{"formula": "amorphous Si2N2O", "case": "Cu on Si's site", "xc": "HSE06", "remark": "this method failed its lab check in oxides; a learned potential made the glass", "site-to-site spread (1σ) of the (0/-1) transition level above the valence band maximum [eV]": 0.25, "site-to-site spread (1σ) of the (-1/-2) transition level above the valence band maximum [eV]": 0.56}
{"formula": "Ba2Cu5Zn12", "sg": "R-3m", "xc": "r²SCAN", "R at λ = 450 nm [%]": 68, "R at λ = 550 nm [%]": 70, "R at λ = 633 nm [%]": 68, "R at λ = 650 nm [%]": 68}
{"formula": "rhombohedral GdCuO2", "sg": "R-3m, rhombohedral", "case": "(11-20) slab, 5.4 Å thick film", "xc": "HSE06", "net spin moment [Bohr magnetons per atom]": 1.75}
{"formula": "Fm-3m SrS(100) on Pca21 PtGeSe(010)", "xc": "r2SCAN+rVV10", "work of separation [J/m2]": 0.584, "shortest interfacial contact distance [angstrom]": 3.10, "interfacial dipole [eV]": -0.971}
{"formula": "trigonal CsTlMg2Sb2", "sg": "P-3m1, trigonal", "xc": "PBEsol", "enthalpy of formation [eV per atom]": -0.40}
{"formula": "TiSe2/PtS2 monolayer contact", "xc": "r2SCAN+rVV10", "Wad (unrelaxed) [J/m2]": 0.328, "sheet-to-surface distance [angstrom]": 2.991, "work function Φ of the contact [eV]": 5.526, "vacuum level shift on adding the 2D layer [eV]": 0.011}
{"formula": "tetragonal VS (vanadium monosulfide)", "sg": "I41md, tetragonal", "xc": "PBEsol", "calculated E_gap [eV]": 0.00}
{"formula": "ScOsH5", "sg": "Cmcm", "xc": "r2SCAN with spin–orbit coupling", "hole-band spin splitting [meV]": 0.00, "valence-band spin-splitting constant [eV Å]": 0.00, "spin splitting ΔCB [meV]": 0.00, "conduction-band spin-splitting constant α [eV Å]": 0.00}
{"formula": "orthorhombic ScInTe3", "sg": "Cmc21, orthorhombic", "case": "600 K", "xc": "r2SCAN+rVV10", "median phonon MFP for thermal transport [nm]": 24, "median vg (heat carriers) [km s⁻¹]": 1.6, "median phonon scattering time for heat-carrying modes [ps]": 14}
{"formula": "monoclinic Rb2ZnI4 (rubidium tetraiodozincate)", "sg": "P21/m, monoclinic", "xc": "r2SCAN+rVV10", "single-crystal elastic constant C11 [GPa]": 19.1, "single-crystal elastic constant C12 [GPa]": 5.4, "single-crystal elastic constant C13 [GPa]": 9.3, "single-crystal elastic constant C22 [GPa]": 22.3, "single-crystal elastic constant C23 [GPa]": 6.4, "single-crystal elastic constant C33 [GPa]": 23.5}
{"formula": "triclinic Cs2TlUI8", "sg": "P-1, triclinic", "xc": "r2SCAN+U", "first-neighbor distance r(U–I) [angstrom]": 2.94, "first-neighbor distance r(Tl–I) [angstrom]": 3.36, "first-neighbor distance r(Cs–I) [angstrom]": 3.75}
{"formula": "MgHfPt2Sb2", "sg": "I-42d", "xc": "r2SCAN with spin–orbit coupling", "remark": "The undoped crystal's own electrons and holes change the coefficient by 10 μV/K or more up to 10¹⁹ per cm³ at 300 K, up to 10¹⁹ at 600 K and up to 10²⁰ at 900 K, and the second set's often at heavier doping and lower temperature too. Those values hang on the gap, and on giving electrons and holes the same relaxation time. HSE06 gives these bands a gap of 0.07 eV", "thermoelectric power of the undoped crystal parallel to the a axis at room temperature [uV/K]": 11, "thermoelectric power of the undoped crystal parallel to the a axis at 600 K [uV/K]": 29, "thermoelectric power of the undoped crystal parallel to the a axis at 900 K [uV/K]": 42, "intrinsic Seebeck coefficient along the c axis at room temperature [uV/K]": -58, "intrinsic Seebeck coefficient along the c axis at 600 K [uV/K]": -22, "intrinsic Seebeck coefficient along the c axis at 900 K [uV/K]": 12}
{"formula": "orthorhombic Zr6Bi2Te", "sg": "Amm2, orthorhombic", "xc": "r²SCAN", "calculated E_gap [eV]": 0.00}
{"formula": "hexagonal Ba3PN", "sg": "P63/mmc, hexagonal", "xc": "r2SCAN+rVV10", "enthalpy of formation [eV per atom]": -0.98}
{"formula": "monoclinic BiMnWO6", "sg": "Cc, monoclinic", "xc": "r2SCAN+U", "magnitude of the Mn quadrupole coupling constant [MHz]": 27.3, "highest Mn NQR frequency [MHz]": 7.65, "electric field gradient (EFG) Vzz at tungsten nuclei [×10²¹ V/m²]": 12.9, "quadrupole asymmetry parameter for tungsten": 0.89}
{"formula": "Cs3Dy2YTe6", "sg": "C2/m", "xc": "r2SCAN+rVV10 shifted to the HSE06 gap", "remark": "4f levels left out", "calculated absorption edge offset above Eg [eV]": 0.92, "photon energy hν at the 10 per micron onset of direct absorption [eV]": 2.91, "direct absorption coefficient at 589 nm [per μm]": 0.00, "theoretical maximum power conversion efficiency of a 0.5 μm thick solar cell from direct absorption [%]": 4.3}